DFT results

With PET-OMat-S (machine-learned potential), we obtain for orthorhombic Co2RuPtSi8 [#25] a conventional cell volume of 171.5 Å³ and a number of formula units Z of 1.
With r2SCAN meta-GGA, we obtain for monoclinic Cs2KHgInTeS3 [#14] a conventional cell volume (Z = 4) of 1307 Å³.
With r2SCAN meta-GGA, we obtain for V2IrB2 [Immm] a conventional cell volume (Z = 2) of 103.9 Å³.
With BEEF-vdW, we obtain for orthorhombic Tl3IBr2 [#71] a conventional cell volume (12 atoms) of 521.4 Å³.
Calculations on 9R-BaRuO3 with HSE06 hybrid DFT yield a conventional cell volume (hexagonal axes, Z = 9) of 625.5 Å³ and a volume per atom of 13.90 Å³.
With SevenNet-0 (machine-learned potential), we obtain for Cd4SeTe3 [Pmm2] a conventional cell volume of 277.9 Å³, a number of formula units Z of 1 and a volume per atom of 34.74 Å³.
With r2SCAN meta-GGA, we obtain for Rb2Sn2O3 [R-3m] a conventional cell volume (hexagonal axes) of 489.1 Å³ and a number of formula units Z of 3.
With DFT-LDA, we obtain for trigonal GeInSbSe [#156] (remark: doubtful: it relaxed to a cell whose proportions differ from the given one's by over 8%) a conventional cell volume of 110.4 Å³ and a number of formula units Z of 1.
Calculations on trigonal CdHgSe2 [#156] with PET-OMat-S+D3(BJ) (machine-learned potential) yield a conventional cell volume of 116.6 Å³ and a number of formula units Z of 1.
Calculations on orthorhombic Cd2SnGeP4 [#40] with DFT (PBEsol) yield a conventional cell volume of 763.2 Å³ and a number of formula units Z of 4.
With r2SCAN meta-GGA, we obtain for cubic ZrNiCu4 [#216] a conventional cell volume of 311.0 Å³ and a number of atoms in the cell of 24.
With r2SCAN+U+rVV10, we obtain for monoclinic CoAl2Cl8 [#15] a conventional cell volume of 1089 Å³, a number of formula units Z of 4 and a volume per atom of 24.74 Å³.
Calculations on rhombohedral Mn3Ge2 [#166] with DFT (PBEsol) yield a conventional cell volume (hexagonal axes) of 388.9 Å³ and a number of atoms in the cell of 30.
With HSE06 hybrid DFT, we obtain for orthorhombic ScSi2 [#63] a conventional cell volume of 199.5 Å³, a number of atoms in the cell of 12 and a volume per atom of 16.63 Å³.
Calculations on tetragonal ordered Ba0.5Sr0.5In0.25Ga0.75Al [#107] with HSE06 hybrid DFT yield a conventional cell volume (24 atoms) of 661.8 Å³ and a volume per atom of 27.57 Å³.
Calculations on BeCdSSe [Pmc21] with r2SCAN meta-GGA yield a conventional cell volume of 166.6 Å³, a number of formula units Z of 2 and a volume per atom of 20.82 Å³.